Cu3 W1 (Pmm2) by BEEF-vdW => volume of the unit cell (Z = 1) 53.73 Å³